r2SCAN+U+rVV10 run on TlFeBr3 (Pnma) finished: Cv (T = 50 K) = 69.0 J/(mol K), Cv (T = 100 K) = 103.0 J/(mol K), Cv (T = 200 K) = 118.5 J/(mol K), Cv (T = 298 K) = 122.0 J/(mol K), Cv (T = 600 K) = 124.0 J/(mol K), Cv (T = 1000 K) = 124.5 J/(mol K)
r2SCAN run on Rb2SnO2 (P212121) finished: Cv (T = 50 K) = 50.0 J/(mol K), Cv (T = 100 K) = 78.0 J/(mol K), Cv (T = 200 K) = 102.0 J/(mol K), Cv (T = 298 K) = 112.0 J/(mol K), Cv (T = 600 K) = 121.0 J/(mol K), Cv (T = 1000 K) = 123.5 J/(mol K)